We ran r²SCAN on Sn$_{3}$Pt$_{4}$Ba$_{2}$As (P-4m2, #115) and found that its DOS(E$_{F}$) (with SOC) is 0.52 per eV per atom.

When Mn$_{5}$PbBr$_{12}$ (C2/m, #12) is calculated with r2SCAN+U+rVV10 shifted to the HSE06 gap, the n(0) is 2.00, the clamped-ion dielectric permittivity ε(∞) is 4.01, the refractive index at 589 nm is 2.06, the double refraction at long wavelengths is 0.058, the optical birefringence at 589 nm is 0.066 and the ν$_{d}$ is 25.

When Au$_{6}$Ag$_{2}$Pd$_{3}$ (C2/m, #12) is calculated with r²SCAN, the Pd-4d N(E$_{F}$) per eV per Pd atom is 0.26, the Ag-4d N(E$_{F}$) per eV per Ag atom is 0.041 and the Au-5d N(E$_{F}$) per eV per Au atom is 0.066.

We ran r²SCAN on InAlAs$_{2}$ (001) contacted by LaZn$_{4}$ and found that its interface energy is -0.70 J/m².

We ran r2SCAN+U on NiLa$_{2}$O$_{3}$F$_{2}$(110) surface (Cccm, #66) (top layer a half layer of Ni, then F) and found that its surface LUMO depth below the bulk conduction band minimum is 0.91 eV and its mean tensile surface stress (τ$_{11}$ + τ$_{22}$)/2 is 1.1 N/m.

We ran r²SCAN on Y3IrPdAgIn3 (P-6) and found that its spectral width of the hyperbolic regime is 0.00 eV and its average interband dielectric loss factor ε″ over the 800–2500 nm band is 29.

We ran r²SCAN on the (021) surface of Cu4Te5S (Pmmn) and found that its surface energy is 0.25 J/m².

When Zn$_{3}$Cu$_{4}$ (R-3, #148) is calculated with r²SCAN, the electronic DOS in a window of about ±0.4 eV centered on the Fermi energy is 0.250 states/eV per atom.

We ran PBEsol on CaMgNiGa2 (P4/mmm) (at 3 GPa) and found that its electronic DOS in a window of about ±0.2 eV centered on the Fermi energy is 0.490 states/eV per atom.

When A15 IrNb$_{3}$ is calculated with rVV10, the net magnetic moment μ is 0.00 μ_B/atom.

When Ga$_{3}$RbS$_{5}$ (P2$_{1}$/c, #14) is calculated with r2SCAN+rVV10, the dE_g/dP is 49.3 meV/GPa, the computed slope of E$_{g}$ versus the natural logarithm of volume is -1.02 eV, the computed logarithmic volume derivative of the minimum direct bandgap is -1.02 eV and the K is 20.6 GPa.

We ran BEEF-vdW on Ca4Zr3PbO12 (Im-3m) and found that its lowest zone-center optical phonon frequency (negative if imaginary) is -224.5 1/cm.

When In$_{4}$Sc$_{5}$La (P4/mmm, #123) is calculated with r²SCAN, the electronic density of states at the Fermi level N(E$_{F}$) is 0.48 per eV per atom.

When Ni2Ga2Si (P-3m1) is calculated with PBEsol, the electronic DOS in a window of about ±0.2 eV centered on the Fermi energy is 0.243 states/eV per atom, the Voigt–Reuss–Hill shear modulus is 79.15 GPa, the modulus of elasticity (Hill average) is 203.2 GPa, the c$_{11}$ is 256.5 GPa, the c$_{12}$ is 119.5 GPa and the c$_{13}$ is 88.02 GPa.

We ran HSE06+BSE on ZrAl$_{2}$PbO$_{6}$ (Amm2, #38) and found that its binding energy of the first direct exciton is 0.745 eV, its spectral position of the lowest-energy bright exciton is 3.999 eV, its reflectance (589 nm) is 14.29 % and its refractive index at 589 nm is 2.216.

When GaInZnO$_{4}$ (R3m, #160) is calculated with r²SCAN, the α$_{a}$ (300 K) is 6.8 ×10⁻⁶ K⁻¹, the linear thermal expansion coefficient α$_{b}$ at 300 K is 6.8 ×10⁻⁶ K⁻¹ and the α$_{c}$(300 K) is 4.3 ×10⁻⁶ K⁻¹.

When IrCuS$_{2}$ (R-3m, #166) is calculated with r²SCAN, the B/G is 3.70, the v$_{l}$ is 4.82 km/s, the transverse sound velocity is 2.15 km/s, the Debye-averaged speed of sound is 2.42 km/s, the θ$_{Debye}$ is 273 K and the minimum lattice thermal conductivity κ$_{min}$ is 0.73 W m⁻¹ K⁻¹.

When COSe (R3m) is calculated with rVV10, the ΔH$_{f}$ is -0.39 eV/atom.

When Cs$_{3}$F$_{5}$ (Fdd2, #43) is calculated with r2SCAN shifted to the HSE06 gap, the computed blueshift of the absorption onset from the bandgap is 0.00 eV, the direct absorption onset at α = 10 μm⁻¹ is 2.53 eV, the coefficient of direct absorption for 589 nm light is 0.00 per μm and the ideal solar conversion efficiency of a 0.5 micron thick PV cell without phonon-assisted absorption is 10.0 %.

When Mo$_{2}$MgO$_{7}$ (P2$_{1}$, #4) is calculated with r²SCAN, the avg. Bader charge (Mg) is 1.79 e, the avg. Bader charge (Mo) is 2.73 e and the avg. Bader charge (O) is -1.04 e.

When ordered Co$_{2}$Ge$_{0.5}$Si$_{0.5}$ (Pmn2$_{1}$, #31) (double counting: fixed, bands: pbesol, kelvin: 600) is calculated with PBEsol+DMFT at 600 K with a fixed double counting, the magnetic-ion contribution to the states at the poorer edge of the DMFT gap (0 if there is no gap or a wide band sets it) is 0.00 %.

When ZnYPO (P4/nmm, #129) is calculated with r²SCAN, the volume per atom is 16.3 Å3/atom.

We ran r²SCAN on Fe$_{3}$Sr$_{2}$O$_{3}$S$_{2}$ (Pbam, #55) and found that its modulus of rigidity is 44.6 GPa, its Young's modulus of elasticity is 115 GPa, its negative ratio of transverse to axial strain is 0.29, its mass per unit volume is 5.08 g cm⁻³, its K is 87.7 GPa and its universal anisotropy index A^U is 1.1.

We ran r²SCAN on Ca2Rh5AlP2 (P4/mbm) and found that its EFG tensor eigenvalue V$_{zz}$ for Ca is 2.08 ×10²¹ V/m², its EFG asymmetry parameter η at the Ca site is 0.87, its absolute value of the nuclear quadrupole coupling constant of calcium is 2.06 MHz, its highest ν$_{NQR}$(Ca) is 0.405 MHz, its EFG tensor eigenvalue V$_{zz}$ for Al is 0.78 ×10²¹ V/m² and its EFG asymmetry parameter η at the Al site is 0.00.

When a missing Ag atom (VAg) in SnBeAg$_{2}$Se$_{4}$ (I-4, #82) (Wyck. 2a, frac. coords. 0 0 0, most defect-favoring growth limit) is calculated with r2SCAN+rVV10 with HSE06 band edges, the midgap formation energy is 0.26 eV.

When a-Hf-Si-Ti-Zr-O (cation ratio Hf:Si:Ti:Zr = 54:24:11:11) is calculated with r2SCAN+rVV10 (remark: a learned potential made the glass), the dens. is 6.77 g cm⁻³.

When NiCr$_{3}$ (Pm-3n, #223) is calculated with r²SCAN, the electronic density of states at the Fermi level N(E$_{F}$) is 0.62 per eV per atom.

We ran r²SCAN on Co2WGa (P4/mmm) and found that its average interband dielectric loss factor ε″ over the 800–2500 nm band is 35.

We ran r²SCAN on ordered Mg$_{1.5}$Zn$_{0.5}$In (P4/mmm, #123) and found that its real part ε$_{1}$ of the complex permittivity for 633 nm light is -27 and its imaginary part of the dielectric constant at a wavelength of 633 nm is 31.

We ran HSE06 on ordered Mg$_{0.5}$Zn$_{0.5}$S(100) surface (P-4m2, #115) (top layer ZnS, then MgS, from the bulk band edges) and found that its surface electron affinity χ is 3.48 eV.

When infinite-layer NiLaO$_{2}$ (under biaxial strain of -2.4% in the (001) plane) is calculated with LDA+U (remark: doubtful; without LO-TO splitting), the top zone-centre optical mode is 651 1/cm.

We ran HSE06 on K2SCl6 (Fm-3m) and found that its length of lattice vector a is 9.857 Å, its mass per unit volume is 2.240 g cm⁻³ and its mean NN distance is 2.563 Å.